Calculated properties

Formula	Space group	System	Method	Remark	Result
PrAlH₆	R3̄m	-	r2SCAN	-	magnitude of e²qQ/h at the H site 0.048 MHz; max. NQR freq. (H) 0.044 MHz
CaCuAuP	P4/nmm	-	r2SCAN	metallic, and in good metals electrons carry most of the heat	bulk/shear modulus ratio 2.82; longitudinal wave speed c_L 3.96 km/s; transverse wave speed c_T 1.94 km/s; Debye sound velocity v_D 2.18 km/s; θ_Debye 244 K; glass limit of κ_lat 0.62 W m⁻¹ K⁻¹
Cs2NaTl3Cl6	C2/m	-	r²SCAN+rVV10	-	electron m* at 5° relative to the a axis 0.50 m_e; electron effective mass along [010] 0.56 m_e; effective mass of electrons at an angle of 5° to the normal of the ab plane 0.64 m_e
BaTiV₂O₈ (0001)	P3̄m1	terminated by a half-occupied layer of Ba over O	r2SCAN	-	mean of the two principal surface stresses (tension positive) 0.2 N/m